DFT results

monoclinic La<sub>4</sub>PSe<sub>2</sub>S [P2/m] by r2SCAN+rVV10 => single-crystal elastic constant C44 64.4 GPa, single-crystal elastic constant C55 63.3 GPa, single-crystal elastic constant C66 45.3 GPa, single-crystal elastic constant C15 -26.9 GPa, single-crystal elastic constant C25 27.1 GPa, single-crystal elastic constant C35 0.5 GPa
orthorhombic Sr<sub>2</sub>PtGa<sub>3</sub> [Pmm2] by r2SCAN meta-GGA => single-crystal elastic constant C11 50.5 GPa, single-crystal elastic constant C12 33.6 GPa, single-crystal elastic constant C13 47.0 GPa, single-crystal elastic constant C22 115 GPa, single-crystal elastic constant C23 40.8 GPa, single-crystal elastic constant C33 105 GPa